Simulation summary

Within r²SCAN with HSE06 band edges, the point defect Nb_Hf in SrHfSi3O9 (space group P-6c2) is found to have a zero phonon line (hole capture at charge 0) of 4.05 eV, a relaxation energy (hole capture at charge 0) of 1.13 eV, a mean phonon energy (hole capture at charge 0) of 89 meV, a lower bound on the Huang Rhys factor (hole capture at charge 0) of 12.7 and an emission peak if radiative (hole capture at charge 0) of 2.91 eV.
Within r²SCAN with HSE06 band edges, the point defect Al_Mg in Mg2VN3 (space group Cmc2_1) is found to have a zero phonon line (hole capture at charge 0) of 2.48 eV, a relaxation energy (hole capture at charge 0) of 0.23 eV, a mean phonon energy (hole capture at charge 0) of 93 meV and an emission peak if radiative (hole capture at charge 0) of 2.25 eV.
The point defect Vac_Se in Se2S (space group C2) was studied in r²SCAN+rVV10 with HSE06 band edges (remark: From another starting structure this defect rearranged the whole cell, so a lower form exists, its energies are upper limits, and its levels may be wrong), where its zero phonon line (electron capture at charge 0) equals 1.27 eV, its relaxation energy (electron capture at charge 0) equals 0.24 eV, its mean phonon energy (electron capture at charge 0) equals 11 meV, its lower bound on the Huang Rhys factor (electron capture at charge 0) equals 21.6, its classical barrier to nonradiative capture (electron capture at charge 0) equals 1.12 eV and its emission peak if radiative (electron capture at charge 0) equals 1.03 eV.
Within r²SCAN with HSE06 band edges, the point defect F_S in ordered AgTe0.5S1.5 (space group Cc) (site 4a at 0.26 0.46 0.68) is found to have a zero phonon line (electron capture at charge 0) of 1.18 eV, a relaxation energy (electron capture at charge 0) of 0.63 eV, an emission peak if radiative (electron capture at charge 0) of 0.55 eV and an emission width at 300 K (electron capture at charge 0) of 0.44 eV.
The point defect H_i in AlTaO4 (aluminium tantalate) (space group I4_1md) was studied in r²SCAN with HSE06 band edges, where its zero phonon line (hole capture at charge 0) equals 3.65 eV, its relaxation energy (hole capture at charge 0) equals 1.02 eV, its mean phonon energy (hole capture at charge 0) equals 81 meV, its lower bound on the Huang Rhys factor (hole capture at charge 0) equals 12.5, its classical barrier to nonradiative capture (hole capture at charge 0) equals 1.70 eV and its emission peak if radiative (hole capture at charge 0) equals 2.63 eV.
Within r²SCAN with HSE06 band edges, the point defect Cl_O in Pr5Si2O8(SeO3)3F (space group P-1) (site 2i at 0.36 0.67 0.09) is found to have a zero phonon line (hole capture at charge -1) of 2.92 eV, a relaxation energy (hole capture at charge -1) of 0.94 eV, a mean phonon energy (hole capture at charge -1) of 56 meV, a lower bound on the Huang Rhys factor (hole capture at charge -1) of 16.7, a classical barrier to nonradiative capture (hole capture at charge -1) of 1.05 eV and an emission peak if radiative (hole capture at charge -1) of 1.98 eV.
Within DD-RSH-CAM, the point defect Sc_Si in Si2ON2 (disilicon dinitride oxide) (space group Cmc2_1) (remark: further charges may be stable) is found to have a zero phonon line (electron capture at charge 0) of 6.13 eV, a relaxation energy (electron capture at charge 0) of 1.31 eV, a mean phonon energy (electron capture at charge 0) of 88 meV, a lower bound on the Huang Rhys factor (electron capture at charge 0) of 14.8, a classical barrier to nonradiative capture (electron capture at charge 0) of 4.45 eV and an emission peak if radiative (electron capture at charge 0) of 4.82 eV.
P on S's site in Ga2S3 (space group Imm2) (site 4d at 0 0.33 0.24) was studied in r²SCAN with HSE06 band edges (remark: further charges may be stable), where its zero phonon line (electron capture at charge 0) equals 2.07 eV, its relaxation energy (electron capture at charge 0) equals 0.34 eV, its mean phonon energy (electron capture at charge 0) equals 30 meV, its lower bound on the Huang Rhys factor (electron capture at charge 0) equals 11.4, its classical barrier to nonradiative capture (electron capture at charge 0) equals 2.18 eV and its emission peak if radiative (electron capture at charge 0) equals 1.73 eV.
The point defect Zr_Zn in ZnTe (zinc telluride) (space group F-43m) was studied in r²SCAN+rVV10 with HSE06 band edges (remark: further charges may be stable), where its zero phonon line (hole capture at charge 0) equals 1.32 eV, its relaxation energy (hole capture at charge 0) equals 0.16 eV, its mean phonon energy (hole capture at charge 0) equals 20 meV, its lower bound on the Huang Rhys factor (hole capture at charge 0) equals 8.0, its classical barrier to nonradiative capture (hole capture at charge 0) equals 2.11 eV and its emission peak if radiative (hole capture at charge 0) equals 1.16 eV.
The point defect Cl_O in α-calcium metasilicate (space group C2/c) (site 8f at 0.15 0.15 0.19) was studied in r²SCAN with HSE06 band edges, where its zero phonon line (hole capture at charge -1) equals 4.24 eV, its relaxation energy (hole capture at charge -1) equals 2.08 eV, its mean phonon energy (hole capture at charge -1) equals 61 meV, its classical barrier to nonradiative capture (hole capture at charge -1) equals 0.56 eV, its emission peak if radiative (hole capture at charge -1) equals 2.16 eV and its emission width at 300 K (hole capture at charge -1) equals 0.92 eV.
Within r²SCAN+rVV10 with HSE06 band edges, Mg on W's site in 2H-WSe2 (space group P63/mmc) (remark: further charges may be stable) is found to have a zero phonon line (hole capture at charge -2) of 1.07 eV, a relaxation energy (hole capture at charge -2) of 0.04 eV, an emission peak if radiative (hole capture at charge -2) of 1.03 eV and an emission width at 300 K (hole capture at charge -2) of 0.10 eV.
The point defect S_Al in olivine-type magnesium thioaluminate (site 4c at 0.41 0.25 0.91) was studied in r²SCAN with HSE06 band edges, where its zero phonon line (electron capture at charge 0) equals 1.99 eV, its relaxation energy (electron capture at charge 0) equals 0.56 eV, its mean phonon energy (electron capture at charge 0) equals 38 meV, its lower bound on the Huang Rhys factor (electron capture at charge 0) equals 14.7, its classical barrier to nonradiative capture (electron capture at charge 0) equals 0.91 eV and its emission peak if radiative (electron capture at charge 0) equals 1.43 eV.
Within r²SCAN with HSE06 band edges, Bi on Cu's site in BiCuW2O8 (space group P-1) (remark: further charges may be stable) is found to have a zero phonon line (hole capture at charge +1) of 1.65 eV, a relaxation energy (hole capture at charge +1) of 0.63 eV, a mean phonon energy (hole capture at charge +1) of 68 meV, a classical barrier to nonradiative capture (hole capture at charge +1) of 0.42 eV, an emission peak if radiative (hole capture at charge +1) of 1.02 eV and an emission width at 300 K (hole capture at charge +1) of 0.52 eV.
Within HSE06 hybrid DFT, Cl on O's site in ferroelectric LiTaO3 (space group R3c) (remark: further charges may be stable) is found to have a zero phonon line (hole capture at charge 0) of 5.10 eV, a relaxation energy (hole capture at charge 0) of 0.89 eV, a mean phonon energy (hole capture at charge 0) of 87 meV, a lower bound on the Huang Rhys factor (hole capture at charge 0) of 10.2, a classical barrier to nonradiative capture (hole capture at charge 0) of 5.02 eV and an emission peak if radiative (hole capture at charge 0) of 4.22 eV.
Within r²SCAN+rVV10 with HSE06 band edges, the point defect Vac_Rb in RbCdCl3 (rubidium cadmium chloride) (space group Pnma) (remark: further charges may be stable) is found to have a zero phonon line (electron capture at charge 0) of 3.51 eV, a relaxation energy (electron capture at charge 0) of 1.61 eV, a mean phonon energy (electron capture at charge 0) of 25 meV, a lower bound on the Huang Rhys factor (electron capture at charge 0) of 64.0, a classical barrier to nonradiative capture (electron capture at charge 0) of 0.56 eV and an emission peak if radiative (electron capture at charge 0) of 1.90 eV.
The point defect F_S in LaSbS2Br2 (space group P2_1/c) (site 4e at 0.16 0.07 0.81) was studied in r²SCAN+rVV10 with HSE06 band edges, where its zero phonon line (hole capture at charge 0) equals 1.59 eV, its relaxation energy (hole capture at charge 0) equals 0.66 eV, its mean phonon energy (hole capture at charge 0) equals 20 meV, its lower bound on the Huang Rhys factor (hole capture at charge 0) equals 33.4, its classical barrier to nonradiative capture (hole capture at charge 0) equals 0.32 eV and its emission peak if radiative (hole capture at charge 0) equals 0.93 eV.
Within r²SCAN+rVV10 with HSE06 band edges, the point defect Vac_O in C6H3Cl2OTl (space group P2_1/c) is found to have a zero phonon line (hole capture at charge -1) of 3.30 eV, a relaxation energy (hole capture at charge -1) of 0.55 eV, a mean phonon energy (hole capture at charge -1) of 39 meV, a classical barrier to nonradiative capture (hole capture at charge -1) of 3.48 eV, an emission peak if radiative (hole capture at charge -1) of 2.76 eV and an emission width at 300 K (hole capture at charge -1) of 0.43 eV.
The point defect As_S in MgPSeS2 (space group C2/m) was studied in r²SCAN+rVV10 with HSE06 band edges, where its zero phonon line (electron capture at charge 0) equals 1.76 eV, its relaxation energy (electron capture at charge 0) equals 0.41 eV, its mean phonon energy (electron capture at charge 0) equals 40 meV, its lower bound on the Huang Rhys factor (electron capture at charge 0) equals 10.3 and its emission peak if radiative (electron capture at charge 0) equals 1.35 eV.
Within r²SCAN with HSE06 band edges, the point defect F_O in K2(OH)Br (space group P2_1/m) is found to have a zero phonon line (hole capture at charge -1) of 3.47 eV, a relaxation energy (hole capture at charge -1) of 1.64 eV, a mean phonon energy (hole capture at charge -1) of 22 meV, a lower bound on the Huang Rhys factor (hole capture at charge -1) of 74.4, a classical barrier to nonradiative capture (hole capture at charge -1) of 0.51 eV and an emission peak if radiative (hole capture at charge -1) of 1.83 eV.
The point defect Mg_Al in Y4Al2O9 (yttrium aluminum monoclinic) (space group P2_1/c) (site 4e at 0.35 0.68 0.89) was studied in r²SCAN with HSE06 band edges, where its zero phonon line (electron capture at charge 0) equals 4.51 eV, its relaxation energy (electron capture at charge 0) equals 1.52 eV, its mean phonon energy (electron capture at charge 0) equals 59 meV, its lower bound on the Huang Rhys factor (electron capture at charge 0) equals 25.7, its classical barrier to nonradiative capture (electron capture at charge 0) equals 1.47 eV and its emission peak if radiative (electron capture at charge 0) equals 2.99 eV.
Within r²SCAN+rVV10 with HSE06 band edges, the point defect Br_S in Rb2S2 (rubidium disulfide) (space group P-62m) (site 4h at 1/3 2/3 0.18) is found to have a zero phonon line (electron capture at charge 0) of 1.51 eV, a relaxation energy (electron capture at charge 0) of 0.82 eV, a mean phonon energy (electron capture at charge 0) of 21 meV, a lower bound on the Huang Rhys factor (electron capture at charge 0) of 38.2, a classical barrier to nonradiative capture (electron capture at charge 0) of 0.15 eV and an emission peak if radiative (electron capture at charge 0) of 0.70 eV.
The point defect Vac_K in K2LiAlH6 (space group R-3m) (site 6c at 0 0 0.29) was studied in r²SCAN with HSE06 band edges (remark: further charges may be stable), where its zero phonon line (electron capture at charge 0) equals 3.08 eV, its relaxation energy (electron capture at charge 0) equals 1.75 eV, its mean phonon energy (electron capture at charge 0) equals 114 meV, its lower bound on the Huang Rhys factor (electron capture at charge 0) equals 15.4, its classical barrier to nonradiative capture (electron capture at charge 0) equals 0.25 eV and its emission peak if radiative (electron capture at charge 0) equals 1.33 eV.
Co on Mg's site in MgO (space group Fm-3m) was studied in HSE06 hybrid DFT, where its zero phonon line (hole capture at charge -1) equals 5.14 eV, its relaxation energy (hole capture at charge -1) equals 1.18 eV, its mean phonon energy (hole capture at charge -1) equals 77 meV, its lower bound on the Huang Rhys factor (hole capture at charge -1) equals 15.3, its classical barrier to nonradiative capture (hole capture at charge -1) equals 3.32 eV and its emission peak if radiative (hole capture at charge -1) equals 3.96 eV.
A vanadium substitutional on Ti in TiSnO3 (space group P2_1/m) was studied in r²SCAN+rVV10 with HSE06 band edges (remark: further charges may be stable), where its zero phonon line (hole capture at charge -1) equals 1.92 eV, its relaxation energy (hole capture at charge -1) equals 0.85 eV, its mean phonon energy (hole capture at charge -1) equals 73 meV, its lower bound on the Huang Rhys factor (hole capture at charge -1) equals 11.7 and its emission peak if radiative (hole capture at charge -1) equals 1.07 eV.
Within r²SCAN with HSE06 band edges, Mg on Al's site in monoclinic AlNbO4 (space group C2/m) (remark: further charges may be stable) is found to have a zero phonon line (electron capture at charge 0) of 3.23 eV, a relaxation energy (electron capture at charge 0) of 1.10 eV, a mean phonon energy (electron capture at charge 0) of 66 meV, a lower bound on the Huang Rhys factor (electron capture at charge 0) of 16.5, a classical barrier to nonradiative capture (electron capture at charge 0) of 1.03 eV and an emission peak if radiative (electron capture at charge 0) of 2.13 eV.
The point defect O_i in Lu2Ti4O11 (space group C2/c) was studied in r²SCAN with HSE06 band edges (remark: further charges may be stable), where its zero phonon line (electron capture at charge +1) equals 3.67 eV, its relaxation energy (electron capture at charge +1) equals 1.18 eV, its mean phonon energy (electron capture at charge +1) equals 62 meV, its lower bound on the Huang Rhys factor (electron capture at charge +1) equals 19.2, its classical barrier to nonradiative capture (electron capture at charge +1) equals 1.31 eV and its emission peak if radiative (electron capture at charge +1) equals 2.49 eV.
The point defect N_Sb in half-Heusler DyPtSb was studied in r²SCAN with HSE06 band edges, where its zero phonon line (electron capture at charge 0) equals 0.58 eV, its relaxation energy (electron capture at charge 0) equals 0.08 eV, its emission peak if radiative (electron capture at charge 0) equals 0.50 eV and its emission width at 300 K (electron capture at charge 0) equals 0.15 eV.
Within r²SCAN with HSE06 band edges, the point defect O_i in Sm2CoScO6 (space group P2_1/c) (remark: further charges may be stable) is found to have a zero phonon line (hole capture at charge -2) of 3.03 eV, a relaxation energy (hole capture at charge -2) of 1.04 eV, a mean phonon energy (hole capture at charge -2) of 50 meV, a lower bound on the Huang Rhys factor (hole capture at charge -2) of 20.6, a classical barrier to nonradiative capture (hole capture at charge -2) of 0.95 eV and an emission peak if radiative (hole capture at charge -2) of 1.99 eV.
The point defect Br_Se in monoclinic arsenic(III) selenide (space group P2_1/c) (site 4e at 0.13 0.62 0.6) was studied in HSE06 hybrid DFT, where its zero phonon line (hole capture at charge 0) equals 1.13 eV, its relaxation energy (hole capture at charge 0) equals 0.50 eV, its mean phonon energy (hole capture at charge 0) equals 12 meV, its lower bound on the Huang Rhys factor (hole capture at charge 0) equals 41.6, its classical barrier to nonradiative capture (hole capture at charge 0) equals 0.20 eV and its emission peak if radiative (hole capture at charge 0) equals 0.63 eV.
F on O's site in Sr6Al7O16F (space group I-42d) (site 16e at 0.07 0.19 0.31) was studied in r²SCAN with HSE06 band edges, where its zero phonon line (hole capture at charge -1) equals 4.60 eV, its relaxation energy (hole capture at charge -1) equals 2.04 eV, its emission peak if radiative (hole capture at charge -1) equals 2.56 eV and its emission width at 300 K (hole capture at charge -1) equals 0.84 eV.
The point defect O_Te in pyrite-type magnesium ditelluride (space group Pa-3) was studied in r²SCAN+rVV10 with HSE06 band edges, where its zero phonon line (electron capture at charge -1) equals 0.94 eV, its relaxation energy (electron capture at charge -1) equals 0.34 eV, its mean phonon energy (electron capture at charge -1) equals 30 meV, its lower bound on the Huang Rhys factor (electron capture at charge -1) equals 11.1, its classical barrier to nonradiative capture (electron capture at charge -1) equals 0.27 eV and its emission peak if radiative (electron capture at charge -1) equals 0.60 eV.
Within r²SCAN with HSE06 band edges, Ge on B's site in LaSiBO5 (space group P31) is found to have a zero phonon line (electron capture at charge 0) of 3.78 eV, a relaxation energy (electron capture at charge 0) of 1.73 eV, a mean phonon energy (electron capture at charge 0) of 67 meV, a lower bound on the Huang Rhys factor (electron capture at charge 0) of 25.9 and an emission peak if radiative (electron capture at charge 0) of 2.05 eV.